Calculated properties

According to r2SCAN meta-GGA, AgCa$_{2}$GaTe$_{4}$ [I$\bar{4}$2m] has a softest optical mode frequency at q = 0 (negative if unstable) of 29.35 cm^-1. According to r2SCAN meta-GGA, rhombohedral CuLaO$_{3}$ has an elastic compliance sum S$_{11}$ + S$_{12}$ at 0 K of 3.37 1/TPa, a 0 K compliance matrix element S$_{13}$ of -1.33 1/TPa and a 0 K compliance matrix element S$_{33}$ of 4.47 1/TPa. According to r2SCAN with HSE06 band edges, a Fe interstitial ($\mathrm{Fe_{i}}$) in anatase O$_{2}$Ti [I4$_{1}$/amd] (remark: further charges may be stable) has a (4+/3+) level relative to the valence band maximum of 1.71 eV, a (4+/3+) level's depth below the conduction band minimum of 1.93 eV, a (3+/2+) level relative to the valence band maximum of 2.55 eV and a (2+/+) level relative to the valence band maximum of 3.11 eV. According to GGA-PBEsol, Ga$_{4}$ScTa$_{2}$ [I4/mmm] has a volume per atom of 16.8 Å3/atom. According to r2SCAN meta-GGA, HKO$_{5}$Si$_{2}$ [C2/m] has a minimum hydrogen–oxygen bond distance d$_{min}$ of 1.09 Å, a minimum silicon–oxygen bond distance d$_{min}$ of 1.58 Å and a minimum potassium–oxygen bond distance d$_{min}$ of 2.66 Å. According to r2SCAN meta-GGA, an electron trapped by its own lattice distortion in alpha-AlAsO$_{4}$ has a self-trapping energy of 0.63 eV, an energy level below the conduction band minimum of 3.11 eV and a distortion energy E$_{dist}$ of 2.48 eV. At the SOGGA level, Ni$_{7}$Sn [Fm$\bar{3}$m] (4.5 GPa) shows a magnetization M of 0.30 Bohr magnetons per atom. At the r2SCAN+rVV10 level, rhombohedral Ni$_{3}$Se$_{2}$(10$\bar{1}$1) on cubic TiN(100) shows a separation work of 1.31 J/m2, a closest atomic contact across the interface of 1.96 Å and a work function of Ni$_{3}$Se$_{2}$ minus that of TiN of 1.82 eV. According to r2SCAN meta-GGA, double perovskite CdO$_{6}$Sr$_{2}$W [P2$_{1}$/c] has an electron effective mass m$_{n}$* (density of states) of 2.1 mₑ, an effective conduction band density of states (300 K) of 7.6e+19 cm^-3, an energy separation between the two lowest conduction bands of 0.04 eV, a hole effective mass m$_{h}$* of 2.8 mₑ, an effective hole mass for density of states calculations of 5.0 mₑ and a N$_{V}$ (300 K) of 2.8e+20 cm^-3. At the r2SCAN meta-GGA level, Au$_{6}$Pd$_{5}$Rh [Immm] shows a Drude plasma energy ħΩ_p of 4.83 eV, a r.m.s. Fermi speed of 4.46 ×10⁵ m/s, a resistivity–mean free path product (ρλ) of 13.4 ×10⁻¹⁶ Ω m², an ω$_{p}$,min of 4.76 eV, a Drude plasma energy (maximum over directions) of 4.94 eV and a product of resistivity and electron mean free path along the most favourable axis of 12.8 ×10⁻¹⁶ Ω m². At the HSE06 + spin-orbit coupling level, hole carriers in BiScSe$_{3}$ [R3m] shows a thermoelectric power (TEP) at 600 K with doping of 1e+18 per cubic centimetre of 482 μV K⁻¹, a thermoelectric power (TEP) at 600 K with doping of 1e+19 per cubic centimetre of 292 μV K⁻¹, a thermoelectric power (TEP) at 600 K with doping of 1e+20 per cubic centimetre of 135 μV K⁻¹ and a thermoelectric power (TEP) at 600 K with doping of 1e+21 per cubic centimetre of 41 μV K⁻¹. At the r2SCAN meta-GGA level, Au$_{3}$Cu$_{4}$Zn [Immm] shows a volume-normalised absorption cross-section of a small spherical particle in water over 400–700 nm of 28 μm²/μm³ and a volume-normalised absorption cross-section of a small spherical particle in water over 700–1350 nm of 1.5 μm²/μm³. At the r2SCAN meta-GGA level, MgPtSr [P4/nmm] shows a free-carrier plasma energy without interband screening of 3.85 eV, a minimum unscreened plasma energy over polarizations of 2.79 eV, a lowest volume plasmon energy E$_{p}$ of 6.78 eV, a localized surface plasmon resonance quality factor −ε$_{1}$/ε$_{2}$ at 633 nm of 0.89, a solar energy absorption of an opaque layer of 40 % and a luminous transmittance of a 10 nm thick film of 42 %. According to SCAN+rVV10, KNa$_{2}$O$_{4}$V [I$\bar{4}$2m] has a formation energy per atom of -2.44 eV/atom. At the HSE06 hybrid DFT level, LaPmRb$_{2}$Se$_{4}$ [P2/m] (remark: 4f levels left out) shows a calculated band gap E$_{g}$ of 2.80 eV. At the GGA-PBEsol level, Al$_{2}$Co$_{3}$ [R$\bar{3}$m] shows a formation energy per atom of -0.27 eV/atom.